Simulation summary

VCrB2 (space group Amm2), at 5 GPa | r2SCAN meta-GGA | lowest optical phonon frequency at Γ (imaginary shown as negative) 277.4 1/cm
BaCoNiGe2 (space group I-4m2, #119) | r2SCAN meta-GGA | Ba 5d partial density of states at the Fermi level per eV per Ba atom 0.25 | Co 3d partial density of states at the Fermi level per eV per Co atom 0.51 | Ni 3d partial density of states at the Fermi level per eV per Ni atom 0.39 | Ge 4s partial density of states at the Fermi level per eV per Ge atom 0.027 | Ge 4p partial density of states at the Fermi level per eV per Ge atom 0.32
B6As (space group R-3m, #166), As-site Te (Te_As), in the growth that favours it most | r²SCAN with HSE06 band edges (remark: further charges may be stable) | formation energy (EF = Eg/2) 0.74 eV
BaMgAl (space group Pnma, #62) | r2SCAN meta-GGA | Mg quadrupolar coupling constant CQ (absolute value) 0.489 MHz | highest Mg NQR frequency 0.131 MHz | electric field gradient (EFG) Vzz at aluminum nuclei 0.51 ×10²¹ V/m² | EFG asymmetry (Al) 0.42 | Al quadrupolar coupling constant CQ (absolute value) 1.80 MHz | highest Al NQR frequency 0.523 MHz
Sc3Rh2PdGa3 (space group P-62m) | PET-OMat-S (machine-learned potential) | bulk elastic modulus 110 GPa
VW3Se6Te2 (space group P-6m2, #187) | DFT-LDA (remark: doubtful: it includes the strain energy of another functional's geometry) | formation energy -0.5 eV per atom
ThCr2Si2-type SrRh2As2 | DFT (PBEsol) | DOS within ~0.2 eV of EF 0.630 states/eV per atom | directionally averaged bare plasma frequency 4.152 eV | ħω_p,ab 4.029 eV | Drude plasma energy ħω_p along the c axis 4.386 eV | ρ0λ averaged over transport directions 14.93 10⁻¹⁶ Ω m² | ρλ perpendicular to the c-axis 14.92 10⁻¹⁶ Ω m²
m-HfO2, O-site S paired with the O self-interstitial (S_O–O_i) | HSE06 hybrid DFT (remark: S_O–O_i(+6) has rearranged away from the named sites; S_O–O_i(+6) may not be converged; S_O–O_i(+4) has rearranged away from the named sites) | trap level Et − Ev (+4/+6) 0.87 eV | trap depth Ec − Et (+4/+6) 4.82 eV
Ga2SeS (space group P2/m), sheet, 2 layers | r²SCAN+D3(BJ) | energy of cleavage 0.3 J/m^2
CaH2P2O7 (space group C2/c), S on O's site, site 4e at 0 0.53 0.25, in the growth that favours it most | r²SCAN with HSE06 band edges (remark: further charges may be stable) | formation energy (EF = Eg/2) 1.50 eV
LaYPdZn (space group Amm2, #38) | r2SCAN meta-GGA | La 5d partial density of states at the Fermi level per eV per La atom 1.48 | La 4f partial density of states at the Fermi level per eV per La atom 0.16 | Y 4d partial density of states at the Fermi level per eV per Y atom 1.18 | Pd 4d partial density of states at the Fermi level per eV per Pd atom 0.13 | Zn 3d partial density of states at the Fermi level per eV per Zn atom 0.014
Ti4Bi3Sb (space group R3, #146) | HSE06 hybrid DFT | mean atomic volume 21 Å^3/atom
CdAl2O4 (space group P-42m, #111) | GW (G₀W₀@r²SCAN) | calculated VBM–CBM gap 4.8 eV
Ag7Sb9O25 (space group R3m, #160) | r2SCAN meta-GGA | shortest Sb–O bond length 1.95 Å | shortest Ag–O bond length 2.44 Å
FePt4Au (space group P4/mmm, #123) | r2SCAN meta-GGA | Fe 3d partial density of states at the Fermi level per eV per Fe atom 0.78 | Pt 5d partial density of states at the Fermi level per eV per Pt atom 0.52 | Au 5d partial density of states at the Fermi level per eV per Au atom 0.16
AgZrF5 (space group Immm) | r2SCAN meta-GGA (remark: has imaginary modes) | maximum polar-mode LO frequency ωLO 655 1/cm
NbS3 (space group P21/c, #14), S-site Cl (Cl_S), site 4e at 0.13 0.07 0.92, in the growth that favours it most | r²SCAN+rVV10 with HSE06 band edges | E_f(q = +1, EF = E_VBM) 0.74 eV | E_f(q = 0, EF = E_VBM) 1.13 eV | E_f(q = -1, EF = E_VBM) 1.80 eV
film of HoAs(100) (Fm-3m) on MgF2(100) (P42/mnm) | r²SCAN+rVV10 | closest atomic contact across the interface 2.21 Å | interfacial dipole energy -0.664 eV
K2NaGaO3 (space group Cmme, #67) | r2SCAN meta-GGA | single-crystal elastic constant C11 120 GPa | single-crystal elastic constant C12 30.3 GPa | single-crystal elastic constant C13 49.9 GPa | single-crystal elastic constant C22 99.4 GPa | single-crystal elastic constant C23 36.7 GPa | single-crystal elastic constant C33 117 GPa
Sc3ZrCu4 (space group P4/mmm) | r2SCAN meta-GGA | σ_abs/V for a small spherical nanoparticle in water at λ = 400–700 nm 25 μm²/μm³ | σ_abs/V for a small spherical nanoparticle in water at λ = 700–1350 nm 8.0 μm²/μm³
CaPt2Bi2 (space group P21/m, #11) | r²SCAN+rVV10 | electronic density of states at the Fermi level N(EF) 0.43 per eV per atom
C4H8CdF4MoN2O4 (space group P3221, #154) | r²SCAN+rVV10 | me* (DOS) 20 m0 | effective density of states at the conduction band edge at 300 K 2.2e+21 cm⁻³ | energy distance from the lowest conduction band to the next 0.00 eV | hole effective mass mh* 3.1 m0 | hole density-of-states effective mass 2.7 m0 | hole effective density of states (Nv) at 300 K 1.1e+20 cm⁻³
Sr2MgWO6 (space group Fm-3m), (110) surface, ending in 2 O over Sr2MgWO2, from the bulk band edges | r2SCAN meta-GGA | surface ionization potential (IP) 6.4 eV
CaPd3P (space group Aea2, #41), (100) surface, half a layer of Ca termination above Pd | r2SCAN meta-GGA | E_surf 1.4 J/m^2
YHfAl6 (space group P-6m2, #187) | PET-OMat-S (machine-learned potential) | lowest optical phonon frequency at Γ (imaginary shown as negative) 102.1 1/cm
LaTaSi3 (space group P63/mmc, #194) | r2SCAN meta-GGA (remark: +2.03 eV on another face) | r2SCAN-calculated ΔΔE_ads(H − S) 1.41 eV
Rh3PdZn4 (space group P4/mmm, #123) | r2SCAN meta-GGA | resistivity–mean free path product along the worst axis 15.9 ×10⁻¹⁶ Ω m²
TaPtS3Se (space group P3m1, #156) | r²SCAN+rVV10 | DOS within ~0.2 eV of EF 0.339 states/eV per atom | Hill shear modulus 29.75 GPa | modulus of elasticity (Hill average) 73.55 GPa | single-crystal elastic constant C11 171.5 GPa | single-crystal elastic constant C12 47.81 GPa | single-crystal elastic constant C13 18.44 GPa
CoSi2/AlGaAs2(110) stack | r2SCAN meta-GGA | interfacial energy per unit area (γ_int) 1.44 J/m^2
KNbO2F2 (space group Pbcm, #57) | r²SCANh | magnetization M 0.0 μ_B/atom
Ni14RhCu (space group Amm2) | r2SCAN meta-GGA | resistivity–mean free path product along the worst axis 10.2 ×10⁻¹⁶ Ω m² | spin polarization of the current 56 %
MgPdZn3 (space group P21/m) | r2SCAN meta-GGA (remark: metallic, and in good metals electrons carry most of the heat) | B/G ratio 2.37 | compressional wave velocity 4.39 km s⁻¹ | transverse sound velocity 2.28 km s⁻¹ | vm 2.55 km s⁻¹ | Debye temperature TD 304 K | minimum phonon thermal conductivity 0.79 W m⁻¹ K⁻¹